Computed values

According to DFT (r2SCAN), CuRhSr3 (P21/m) has a unscreened plasma energy of free electrons of 2.77 eV, a least unscreened plasma energy over polarisations of 2.15 eV, a lowest plasmon of 6.38 eV, a plasmonic quality −ε1/ε2 at 633 nm of 0.05, a sunlight absorbed by an opaque piece of 48 % and a daylight through a 10 nm film of 34 %.
At the r2SCAN+rVV10 level, BiSrBaF2 (I4mm) shows a unscreened plasma energy of free electrons of 4.07 eV, a least unscreened plasma energy over polarisations of 0.04 eV, a lowest plasmon of 2.37 eV, an interband onset of 3.50 eV, a width of clear window above plasmon of 1.13 eV and a sunlight absorbed by an opaque piece of 48 %.
According to r2SCAN+rVV10, PrAgSb2 (P4/nmm) has a unscreened plasma energy of free electrons of 4.56 eV, a least unscreened plasma energy over polarisations of 1.55 eV, a lowest plasmon of 14.19 eV, a sunlight absorbed by an opaque piece of 47 %, a daylight through a 10 nm film of 29 % and a width of hyperbolic range of 0.55 eV.
At the DFT (r2SCAN) level, Zn2ScCa (P4/mmm) shows a unscreened plasma energy of free electrons of 4.66 eV, a least unscreened plasma energy over polarisations of 2.94 eV, a lowest plasmon of 12.37 eV, a plasmonic quality −ε1/ε2 at 633 nm of 0.13, a sunlight absorbed by an opaque piece of 43 % and a daylight through a 10 nm film of 33 %.
According to DFT (r2SCAN), Ag5Pd6S (Immm) has a unscreened plasma energy of free electrons of 3.28 eV, a least unscreened plasma energy over polarisations of 3.01 eV, a plasmonic quality −ε1/ε2 at 633 nm of 0.33, a sunlight absorbed by an opaque piece of 40 %, a daylight through a 10 nm film of 28 % and a width of hyperbolic range of 0.00 eV.
According to r2SCAN+rVV10, La4SbP2Se (P2/m) has a unscreened plasma energy of free electrons of 3.18 eV, a least unscreened plasma energy over polarisations of 3.10 eV, a lowest plasmon of 0.96 eV, a width of clear window above plasmon of 0.15 eV, a sunlight absorbed by an opaque piece of 67 % and a daylight through a 10 nm film of 50 %.
According to DFT (r2SCAN), YMg5Rh (Cmcm) has a unscreened plasma energy of free electrons of 4.07 eV, a least unscreened plasma energy over polarisations of 3.26 eV, a lowest plasmon of 11.60 eV, a plasmonic quality −ε1/ε2 at 633 nm of 0.73, a sunlight absorbed by an opaque piece of 28 % and a daylight through a 10 nm film of 27 %.
At the DFT (r2SCAN) level, AlZnRh2Y2 (Ibam) shows a unscreened plasma energy of free electrons of 3.76 eV, a least unscreened plasma energy over polarisations of 2.66 eV, a lowest plasmon of 13.63 eV, a plasmonic quality −ε1/ε2 at 633 nm of 0.46, a sunlight absorbed by an opaque piece of 37 % and a daylight through a 10 nm film of 30 %.
According to DFT (r2SCAN), AuPdY2 (P4/mmm) has a unscreened plasma energy of free electrons of 5.99 eV, a lowest plasmon of 10.95 eV, a plasmonic quality −ε1/ε2 at 633 nm of 0.48, a sunlight absorbed by an opaque piece of 38 %, a daylight through a 10 nm film of 52 % and a width of hyperbolic range of 0.00 eV.
According to DFT (r2SCAN), Ga2Ag4Ba (Cmmm) has a unscreened plasma energy of free electrons of 4.99 eV, a least unscreened plasma energy over polarisations of 4.67 eV, a lowest plasmon of 7.38 eV, a plasmonic quality −ε1/ε2 at 633 nm of 0.34, a sunlight absorbed by an opaque piece of 37 % and a daylight through a 10 nm film of 29 %.
According to DFT (r2SCAN), Zn9Ag2Sc3 (Immm) has a unscreened plasma energy of free electrons of 4.07 eV, a least unscreened plasma energy over polarisations of 3.30 eV, a lowest plasmon of 12.81 eV, a plasmonic quality −ε1/ε2 at 633 nm of 0.58, a sunlight absorbed by an opaque piece of 36 % and a daylight through a 10 nm film of 30 %.
According to r2SCAN+U, GdNiO3 (gadolinium nickelate) (R-3c) has a unscreened plasma energy of free electrons of 2.83 eV, a least unscreened plasma energy over polarisations of 2.77 eV, a sunlight absorbed by an opaque piece of 71 %, a daylight through a 10 nm film of 70 %, a width of hyperbolic range of 0.00 eV and a mean interband ε2 from 800 to 2500 nm of 5.8.
At the DFT (r2SCAN) level, FeTa3 (P4/mmm) shows a unscreened plasma energy of free electrons of 5.14 eV, a least unscreened plasma energy over polarisations of 3.26 eV, a lowest plasmon of 21.54 eV, a plasmonic quality −ε1/ε2 at 633 nm of 0.23, a sunlight absorbed by an opaque piece of 37 % and a daylight through a 10 nm film of 22 %.
At the DFT (r2SCAN) level, Ca2Au6Zn9 (P6/mmm) shows a unscreened plasma energy of free electrons of 5.72 eV, a least unscreened plasma energy over polarisations of 4.81 eV, a lowest plasmon of 8.40 eV, a plasmonic quality −ε1/ε2 at 633 nm of 1.4, a sunlight absorbed by an opaque piece of 24 % and a daylight through a 10 nm film of 36 %.
According to DFT (r2SCAN), AlPtSr (Pbcm) has a unscreened plasma energy of free electrons of 3.65 eV, a least unscreened plasma energy over polarisations of 1.89 eV, a lowest plasmon of 11.33 eV, a sunlight absorbed by an opaque piece of 47 %, a daylight through a 10 nm film of 24 % and a width of hyperbolic range of 0.00 eV.
According to DFT (r2SCAN), Pt5Pd2Mg (I4/mmm) has a unscreened plasma energy of free electrons of 4.90 eV, a least unscreened plasma energy over polarisations of 3.71 eV, a lowest plasmon of 22.29 eV, a plasmonic quality −ε1/ε2 at 633 nm of 0.66, a sunlight absorbed by an opaque piece of 26 % and a daylight through a 10 nm film of 17 %.